Computed values

r2SCAN with spin–orbit coupling predicts that p-type transport in barium calcium oxide (Ba3CaO4) [Amm2] has a Seebeck coefficient at 300 K (doping 1e+18 per cm³) of 629 μV/K, a Seebeck coefficient at 300 K (doping 1e+19 per cm³) of 433 μV/K, a Seebeck coefficient at 300 K (doping 1e+20 per cm³) of 250 μV/K and a Seebeck coefficient at 300 K (doping 1e+21 per cm³) of 107 μV/K. HSE06 with spin–orbit coupling predicts that conduction-band electrons in α-Ce(SO4)2·4H2O (remark: The electrons are so heavy that they may hop rather than move in bands, which the calculation assumes) has a Seebeck coefficient at 300 K (doping 1e+18 per cm³) of -895 μV/K, a Seebeck coefficient at 300 K (doping 1e+19 per cm³) of -697 μV/K, a Seebeck coefficient at 300 K (doping 1e+20 per cm³) of -499 μV/K and a Seebeck coefficient at 300 K (doping 1e+21 per cm³) of -300 μV/K. HSE gives p-type transport in Ba5Si8O21 [C2/c] (remark: The holes are so heavy that they may hop rather than move in bands, which the calculation assumes) a Seebeck coefficient at 300 K (doping 1e+18 per cm³) of 698 μV/K, a Seebeck coefficient at 300 K (doping 1e+19 per cm³) of 500 μV/K, a Seebeck coefficient at 300 K (doping 1e+20 per cm³) of 301 μV/K and a Seebeck coefficient at 300 K (doping 1e+21 per cm³) of 96 μV/K. HSE06 with spin–orbit coupling gives p-type transport in CuGaTeSe [I212121] a Seebeck coefficient at 300 K (doping 1e+18 per cm³) of 423 μV/K, a Seebeck coefficient at 300 K (doping 1e+19 per cm³) of 243 μV/K, a Seebeck coefficient at 300 K (doping 1e+20 per cm³) of 103 μV/K and a Seebeck coefficient at 300 K (doping 1e+21 per cm³) of 39 μV/K. HSE06 with spin–orbit coupling predicts that p-type transport in dibarium trisilicate [P21] (remark: The holes are so heavy that they may hop rather than move in bands, which the calculation assumes) has a Seebeck coefficient at 300 K (doping 1e+18 per cm³) of 711 μV/K, a Seebeck coefficient at 300 K (doping 1e+19 per cm³) of 512 μV/K, a Seebeck coefficient at 300 K (doping 1e+20 per cm³) of 315 μV/K and a Seebeck coefficient at 300 K (doping 1e+21 per cm³) of 123 μV/K. r2SCAN with spin–orbit coupling gives conduction-band electrons in strontium tin phosphide (SrSnP) [P4/nmm] (remark: The undoped crystal's own electrons and holes change the coefficient by 10 μV/K or more up to 10²¹ per cm³ at 300 K, up to 10²¹ at 600 K and up to 10²¹ at 900 K, and the second set's often at heavier doping and lower temperature too. Those values hang on the overlap, and on giving electrons and holes the same relaxation time. r2SCAN can close a real gap. HSE06 gives these bands no gap) a Seebeck coefficient at 300 K (doping 1e+21 per cm³) of -2 μV/K. HSE06 with spin–orbit coupling predicts that p-type transport in titanium oxysulfate [Pnma] has a Seebeck coefficient at 300 K (doping 1e+18 per cm³) of 687 μV/K, a Seebeck coefficient at 300 K (doping 1e+19 per cm³) of 489 μV/K, a Seebeck coefficient at 300 K (doping 1e+20 per cm³) of 290 μV/K and a Seebeck coefficient at 300 K (doping 1e+21 per cm³) of 94 μV/K. HSE06 with spin–orbit coupling gives p-type transport in Cd2SnSiP4 [I-4] a Seebeck coefficient at 300 K (doping 1e+18 per cm³) of 533 μV/K, a Seebeck coefficient at 300 K (doping 1e+19 per cm³) of 342 μV/K, a Seebeck coefficient at 300 K (doping 1e+20 per cm³) of 179 μV/K and a Seebeck coefficient at 300 K (doping 1e+21 per cm³) of 63 μV/K. HSE06 with spin–orbit coupling gives p-type transport in Cu3VSe2S2 [Cmm2] a Seebeck coefficient at 300 K (doping 1e+18 per cm³) of 455 μV/K, a Seebeck coefficient at 300 K (doping 1e+19 per cm³) of 266 μV/K, a Seebeck coefficient at 300 K (doping 1e+20 per cm³) of 141 μV/K and a Seebeck coefficient at 300 K (doping 1e+21 per cm³) of 69 μV/K. HSE06 with spin–orbit coupling gives conduction-band electrons in strontium boroarsenate [P3121] a Seebeck coefficient at 300 K (doping 1e+18 per cm³) of -407 μV/K, a Seebeck coefficient at 300 K (doping 1e+19 per cm³) of -216 μV/K and a Seebeck coefficient at 300 K (doping 1e+20 per cm³) of -70 μV/K. HSE06 with spin–orbit coupling predicts that conduction-band electrons in stannite-type copper zinc silicon sulfide has a Seebeck coefficient at 300 K (doping 1e+18 per cm³) of -315 μV/K, a Seebeck coefficient at 300 K (doping 1e+19 per cm³) of -137 μV/K and a Seebeck coefficient at 300 K (doping 1e+20 per cm³) of -41 μV/K. HSE06 with spin–orbit coupling predicts that p-type transport in SrYSi4N7 [P63mc] has a Seebeck coefficient at 300 K (doping 1e+18 per cm³) of 682 μV/K, a Seebeck coefficient at 300 K (doping 1e+19 per cm³) of 484 μV/K and a Seebeck coefficient at 300 K (doping 1e+20 per cm³) of 287 μV/K. HSE06 with spin–orbit coupling gives conduction-band electrons in LiBaB3S6 [Cc] a Seebeck coefficient at 300 K (doping 1e+18 per cm³) of -661 μV/K, a Seebeck coefficient at 300 K (doping 1e+19 per cm³) of -462 μV/K, a Seebeck coefficient at 300 K (doping 1e+20 per cm³) of -266 μV/K and a Seebeck coefficient at 300 K (doping 1e+21 per cm³) of -77 μV/K. r2SCAN with spin–orbit coupling gives electrons in BeSO4 [I-4] a Seebeck coefficient at 300 K (doping 1e+18 per cm³) of -426 μV/K, a Seebeck coefficient at 300 K (doping 1e+19 per cm³) of -234 μV/K and a Seebeck coefficient at 300 K (doping 1e+20 per cm³) of -80 μV/K. HSE06 with spin–orbit coupling predicts that p-type transport in strontium tungsten nitride (SrWN3) [P1] has a Seebeck coefficient at 300 K (doping 1e+18 per cm³) of 675 μV/K, a Seebeck coefficient at 300 K (doping 1e+19 per cm³) of 476 μV/K, a Seebeck coefficient at 300 K (doping 1e+20 per cm³) of 281 μV/K and a Seebeck coefficient at 300 K (doping 1e+21 per cm³) of 100 μV/K. HSE06 with spin–orbit coupling predicts that p-type transport in strontium calcium titanium oxide (SrCaTi2O6) [Pmc21] has a Seebeck coefficient at 300 K (doping 1e+18 per cm³) of 752 μV/K, a Seebeck coefficient at 300 K (doping 1e+19 per cm³) of 554 μV/K, a Seebeck coefficient at 300 K (doping 1e+20 per cm³) of 357 μV/K and a Seebeck coefficient at 300 K (doping 1e+21 per cm³) of 174 μV/K. r2SCAN with spin–orbit coupling gives p-type transport in nickel palladium silicide (NiPdSi) [P-62m] (remark: The undoped crystal's own electrons and holes change the coefficient by 10 μV/K or more up to 10²¹ per cm³ at 300 K, up to 10²¹ at 600 K and up to 10²¹ at 900 K, and the second set's often at heavier doping and lower temperature too. Those values hang on the overlap, and on giving electrons and holes the same relaxation time) a Seebeck coefficient at 300 K (doping 1e+18 per cm³) of 10 μV/K, a Seebeck coefficient at 300 K (doping 1e+19 per cm³) of 10 μV/K, a Seebeck coefficient at 300 K (doping 1e+20 per cm³) of 10 μV/K and a Seebeck coefficient at 300 K (doping 1e+21 per cm³) of 9 μV/K. r2SCAN with spin–orbit coupling predicts that p-type transport in potassium palladium arsenide (K2PdAs2) [Cmcm] (remark: The undoped crystal's own electrons and holes change the coefficient by 10 μV/K or more up to 10¹⁸ per cm³ at 600 K and up to 10¹⁹ at 900 K, and the second set's often at heavier doping and lower temperature too. Those values hang on the gap, and on giving electrons and holes the same relaxation time. r2SCAN usually makes a gap too narrow. HSE06 gives these bands a gap of 1.53 eV) has a Seebeck coefficient at 300 K (doping 1e+18 per cm³) of 652 μV/K, a Seebeck coefficient at 300 K (doping 1e+19 per cm³) of 454 μV/K, a Seebeck coefficient at 300 K (doping 1e+20 per cm³) of 254 μV/K and a Seebeck coefficient at 300 K (doping 1e+21 per cm³) of 50 μV/K. r2SCAN with spin–orbit coupling predicts that conduction-band electrons in lutetium bismuth oxide (Lu3BiO3) [C2/m] (remark: The undoped crystal's own electrons and holes change the coefficient by 10 μV/K or more up to 10¹⁹ per cm³ at 300 K, up to 10²⁰ at 600 K and up to 10²¹ at 900 K, and the second set's often at heavier doping and lower temperature too. Those values, of which some even have their sign reversed, hang on the gap, and on giving electrons and holes the same relaxation time. r2SCAN usually makes a gap too narrow. HSE06 gives these bands a gap of 0.48 eV) has a Seebeck coefficient at 300 K (doping 1e+18 per cm³) of 288 μV/K, a Seebeck coefficient at 300 K (doping 1e+19 per cm³) of -435 μV/K, a Seebeck coefficient at 300 K (doping 1e+20 per cm³) of -305 μV/K and a Seebeck coefficient at 300 K (doping 1e+21 per cm³) of -106 μV/K. HSE06 with spin–orbit coupling gives conduction-band electrons in β-berlinite (aluminium phosphate) a Seebeck coefficient at 300 K (doping 1e+18 per cm³) of -413 μV/K, a Seebeck coefficient at 300 K (doping 1e+19 per cm³) of -220 μV/K and a Seebeck coefficient at 300 K (doping 1e+20 per cm³) of -72 μV/K. HSE06 with spin–orbit coupling gives holes in SnO(SO4) [C2/c] (remark: The holes are so heavy that they may hop rather than move in bands, which the calculation assumes) a Seebeck coefficient at 300 K (doping 1e+18 per cm³) of 781 μV/K, a Seebeck coefficient at 300 K (doping 1e+19 per cm³) of 582 μV/K, a Seebeck coefficient at 300 K (doping 1e+20 per cm³) of 384 μV/K and a Seebeck coefficient at 300 K (doping 1e+21 per cm³) of 185 μV/K. r2SCAN with spin–orbit coupling predicts that p-type transport in ullmannite-type IrSbSe has a Seebeck coefficient at 300 K (doping 1e+18 per cm³) of 548 μV/K, a Seebeck coefficient at 300 K (doping 1e+19 per cm³) of 351 μV/K, a Seebeck coefficient at 300 K (doping 1e+20 per cm³) of 169 μV/K and a Seebeck coefficient at 300 K (doping 1e+21 per cm³) of 57 μV/K. r2SCAN with spin–orbit coupling predicts that p-type transport in Cd4TeSe3 [P-43m] (remark: The undoped crystal's own electrons and holes change the coefficient by 10 μV/K or more up to 10¹⁸ per cm³ at 900 K, and the second set's often at heavier doping and lower temperature too. Those values hang on the gap, and on giving electrons and holes the same relaxation time. r2SCAN usually makes a gap too narrow. HSE06 gives these bands a gap of 1.21 eV) has a Seebeck coefficient at 300 K (doping 1e+18 per cm³) of 498 μV/K, a Seebeck coefficient at 300 K (doping 1e+19 per cm³) of 303 μV/K, a Seebeck coefficient at 300 K (doping 1e+20 per cm³) of 130 μV/K and a Seebeck coefficient at 300 K (doping 1e+21 per cm³) of 41 μV/K. r2SCAN with spin–orbit coupling predicts that electrons in LiBaP [P63/mmc] has a Seebeck coefficient at 300 K (doping 1e+18 per cm³) of -534 μV/K, a Seebeck coefficient at 300 K (doping 1e+19 per cm³) of -338 μV/K, a Seebeck coefficient at 300 K (doping 1e+20 per cm³) of -159 μV/K and a Seebeck coefficient at 300 K (doping 1e+21 per cm³) of -47 μV/K.